At the r2SCAN meta-GGA level, Mg₂Sc₃ in #123 shows an energy above hull of 12 meV/atom, a cohesive energy of 3.12 eV/atom, a states at Fermi level of 0.90 per eV per atom, an unenhanced Sommerfeld coefficient of 10.65 mJ/(mol K²) and a density of 2.57 g/cm³.
According to r2SCAN meta-GGA, MgNiAl5 in P4/mmm has an energy above hull of 37 meV/atom, a cohesive energy of 3.68 eV/atom, a states at Fermi level of 0.31 per eV per atom, an unenhanced Sommerfeld coefficient of 5.11 mJ/(mol K²) and a density of 3.21 g/cm³.
According to r2SCAN meta-GGA, BiPd₆Sr₂Sb in #12 has an energy above hull of 72 meV/atom, a cohesive energy of 3.88 eV/atom, a states at Fermi level of 0.41 per eV per atom, an unenhanced Sommerfeld coefficient of 9.6 mJ/(mol K²), a density of 8.22 g/cm³ and a formation energy with spin-orbit coupling of -0.564 eV/atom.
At the r2SCAN meta-GGA level, LaSiF in Cmcm shows an energy above hull of 0.0 meV/atom, a cohesive energy of 5.60 eV/atom, a states at Fermi level of 0.19 per eV per atom, an unenhanced Sommerfeld coefficient of 1.35 mJ/(mol K²) and a density of 5.32 g/cm³.